DFT results

formula	space group	case	method	remark	result
monoclinic LaTaO4	P21/c	Ta vacancy	HSE	-	transition level below conduction band (+3/+2) 3.60 eV; transition level above valence band (0/-1) 1.77 eV; transition level below conduction band (0/-1) 3.26 eV
monoclinic calcium pyrotantalate (Ca<sub>2</sub>Ta<sub>2</sub>O<sub>7</sub>)	No. 12	N<sub>O</sub>, Wyck. 2c, x/a = 0, y/b = 0, z/c = 0.5	r2SCAN with HSE06 band edges	further charges may be stable	transition level below conduction band (+3/+2) 6.17 eV; transition level above valence band (+2/0) 1.65 eV; transition level below conduction band (+2/0) 4.60 eV; transition level above valence band (0/-1) 2.30 eV; transition level below conduction band (0/-1) 3.95 eV
monoclinic Ag<sub>6</sub>W<sub>3</sub>O<sub>20</sub>Te<sub>4</sub>	No. 15	Mn<sub>Te</sub>, 8f (0.08, 0.36, 0.04)	r2SCAN with HSE06 band edges	-	transition level below conduction band (0/-1) 2.15 eV; transition level above valence band (-1/-2) 2.84 eV; transition level below conduction band (-1/-2) 1.05 eV
cubic BeZn<sub>3</sub>Se<sub>4</sub>	No. 215	V<sub>Zn</sub>	HSE	further charges may be stable	transition level below conduction band (+2/0) 2.71 eV; transition level above valence band (0/-1) 0.74 eV; transition level below conduction band (0/-1) 2.25 eV; transition level above valence band (-1/-2) 0.89 eV; transition level below conduction band (-1/-2) 2.09 eV
hexagonal In<sub>3</sub>PO<sub>4</sub>	No. 173	N<sub>O</sub>, 2b site (1/3, 2/3, 0.19)	r2SCAN with HSE06 band edges	-	transition level below conduction band (0/-1) 1.15 eV
monoclinic BaZn<sub>2</sub>As<sub>2</sub>O<sub>8</sub>	No. 14	Cr<sub>Zn</sub>, Wyck. 4e, frac. coords [0.08, 0.69, 0.06]	r2SCAN with HSE06 band edges	further charges may be stable	transition level below conduction band (+3/+2) 5.12 eV; transition level above valence band (+2/+1) 2.01 eV; transition level below conduction band (+2/+1) 3.19 eV; transition level above valence band (+1/0) 3.54 eV; transition level below conduction band (+1/0) 1.66 eV